DFT results

CuMn2O6 (space group P-31m) / r2SCAN+U / maximum local moment m_max 2.52 μB / saturation magnetisation μ_0M_s 0.41 T / abs((N_↑ − N_↓)/(N_↑ + N_↓)) at E_F 100 % / energy of the lowest non-ferromagnetic order relative to the ferromagnetic state -67 meV per magnetic atom
Cs2KCrCl6 (space group Fm-3m) / HSE06 (remark: the magnetic order is undecided) / maximum local moment m_max 2.76 μB / saturation magnetisation μ_0M_s 0.00 T / energy of the lowest non-ferromagnetic order relative to the ferromagnetic state 0.0 meV per magnetic atom
murdochite-type Ni6MnO8 (space group Fm-3m) / r2SCAN+U / maximum local moment m_max 2.66 μB / saturation magnetisation μ_0M_s 0.24 T / energy of the lowest non-ferromagnetic order relative to the ferromagnetic state -93 meV per magnetic atom
Mo2AlGe3 (space group C2) / r2SCAN (remark: the magnetic order is undecided) / maximum local moment m_max 0.14 μB / saturation magnetisation μ_0M_s 0.04 T / abs((N_↑ − N_↓)/(N_↑ + N_↓)) at E_F 6 % / energy of the lowest non-ferromagnetic order relative to the ferromagnetic state 0.0 meV per magnetic atom